With r²SCAN + SOC, we obtain for holes in YSc3S6 in P21/m (remark: The undoped crystal's own electrons and holes change the coefficient by 10 μV/K or more up to 10¹⁸ per cm³ at 900 K, and the second set's often at heavier doping and lower temperature too. Those values hang on the gap, and on giving electrons and holes the same relaxation time. r2SCAN usually makes a gap too narrow. HSE06 gives these bands a gap of 1.55 eV) a Seebeck coefficient at 300 K (doping 1e+18 per cm³) of 473 μV/K, a Seebeck coefficient at 300 K (doping 1e+19 per cm³) of 278 μV/K, a Seebeck coefficient at 300 K (doping 1e+20 per cm³) of 106 μV/K and a Seebeck coefficient at 300 K (doping 1e+21 per cm³) of 9 μV/K.
Calculations on a film with its surfaces parallel to the (100) planes of LaRhSb2 (approximately 13 Å thick, indexed in the ordered unit cell, with Sm on the outermost La sites) with PBEsol yield a work function of 3.74 eV.
With r²SCAN+rVV10, we obtain for Cl6CsNbRb in P-31c, #163 a band centre from the valence band top (filled shells, Cl 3p) of -3.77 eV.
Calculations on Cu3O6S in P2_1, #4 with r²SCAN+U yield a net moment of 0.00 μB per atom.
Calculations on CoF6Zn2 in R3, #146 with r²SCAN+U yield a gap slope with pressure of 17.0 meV/GPa, a calculated gap slope with log volume of -1.15 eV, a calculated least direct gap slope with log volume of -1.15 eV, a log moment slope with log volume of -0.01 and a hydrostatic bulk modulus of 67.9 GPa.
With HSE06 + SOC, we obtain for AlGeTe in R-3m, #166 a undoped carriers of each sign (600 K) of 1.3e+14 per cm³ and a undoped carriers of each sign (900 K) of 1.8e+16 per cm³.
Calculations on Al3N6Sc2Y in P3m1, #156 with DD-RSH-CAM yield a calculated band gap of 1.56 eV.
With r²SCAN+rVV10 shifted to the HSE06 gap, we obtain for Br5KMgZn in C2/c, #15 an onset of direct absorption at 1 per μm of 4.82 eV, a calculated onset above band gap of 0.06 eV, an onset of direct absorption at 10 per μm of 5.52 eV, a direct absorption at 589 nm of 0.00 per μm and an efficiency of an ideal solar cell 0.5 μm thick by direct absorption of 0.0 %.
Calculations on HfI4 in C2/c, #15 with r²SCAN+rVV10 yield a mean electron mass of 2.00 electron masses.
Calculations on the (111) surface plane of CNiTh2 in Cmcm, #63 (ISPIN = 1) with r²SCAN yield a work function of 2.89 eV.
With r²SCAN, we obtain for As2HfTi in P-6m2, #187 a unscreened plasma energy of free electrons of 2.49 eV, a least unscreened plasma energy over polarisations of 1.89 eV, a lowest plasmon of 19.21 eV, a plasmonic quality −ε1/ε2 at 633 nm of 0.11, a sunlight absorbed by an opaque piece of 47 % and a daylight through a 10 nm film of 34 %.
Calculations on a N_Se center in CaCdSe4Sn2 in P2/m, #10 (on the 2m position with fractional coordinates 0.26, 0, 0.76) with r²SCAN+rVV10 with HSE06 band edges yield a transition level above valence band (0/-1) of 0.00 eV and a transition level below conduction band (0/-1) of 0.27 eV.
With r²SCAN, we obtain for SrGa2O4 in P21 a static permittivity of 9.5. Experiment gives SrGa2O4 (P21/c) a static permittivity of 9.2 (ceramic, microwave frequency, sintered at 1275 C).
Calculations on GeO6Sc2Zn in R3, #146 with HSE06 yield a calculated least direct gap of 5.33 eV and a calculated band gap with spin-orbit coupling of 5.28 eV.
With r²SCAN, we obtain for InMg3Rh in Cmcm, #63 a reflectance (450 nm) of 53 %, a reflectance (550 nm) of 53 %, a reflectance (633 nm) of 59 % and a reflectance (650 nm) of 61 %.
With r²SCAN, we obtain for Er3FeGe3 in Cmcm, #63 a net moment without 4f moments of 2.55 μB per formula unit, a magnetisation without 4f moments of 0.21 T and a spin polarisation at Fermi level percent without 4f moments of 31.
With r²SCAN+rVV10, we obtain for BaCaInN in Cmcm, #63 a resistivity times mean free path along worst axis of 799 ×10⁻¹⁶ Ω m².
Calculations on Cu2In5Sr in Immm, #71 with r²SCAN yield a shear modulus of 31.1 GPa, a Young's modulus of 79.0 GPa, a Poisson ratio of 0.27, a density of 7.14 g/cm³, a hydrostatic bulk modulus of 56.9 GPa and a universal anisotropy index of 0.14.
With r²SCAN, we obtain for GeO5SnSr in C2/c, #15 (absolute temperature 600 K) a lattice thermal conductivity within one 100 nm grain (a) of 2.0 W/(m K), a lattice thermal conductivity within one 100 nm grain (b) of 1.9 W/(m K) and a lattice thermal conductivity within one 100 nm grain (c) of 1.8 W/(m K).
Calculations on hcp Ru in P6_3/mmc, #194 (uniaxially strained by -3% along [11-20]) with PBEsol (remark: without LO-TO splitting) yield a top optical phonon of 262 cm⁻¹.
With r²SCAN, we obtain for Ba2Ga3In4Sn in P-4m2, #115 a mean Bader charge (Ba) of 1.26 e, a mean Bader charge (In) of -0.18 e, a mean Bader charge (Ga) of -0.46 e and a mean Bader charge (Sn) of -0.43 e.
With r²SCAN+rVV10, we obtain for BiCs2Tl in P2_1/m, #11 a field gradient Vzz (Tl) of 68.4 ×10²¹ V/m², a field gradient's asymmetry (Tl) of 0.24, a field gradient Vzz (Bi) of 20.3 ×10²¹ V/m², a field gradient's asymmetry (Bi) of 0.46, a quadrupole coupling size (Bi) of 208 MHz and a highest NQR line (Bi) of 34.0 MHz.
With r²SCAN, we obtain for Al4Au4Ba in P4_2/nmc, #137 a reflectance (450 nm) of 59 %, a reflectance (550 nm) of 58 %, a reflectance (633 nm) of 62 % and a reflectance (650 nm) of 63 %.
Calculations on non-crystalline La2O3-Al2O3-ZrO2 (molar ratio 58.7:24.8:16.5) with r²SCAN with HSE06's shift (remark: a learned potential made the glass) yield a calculated Tauc gap of 5.373 eV and a refractive index at 633 nm of 1.986.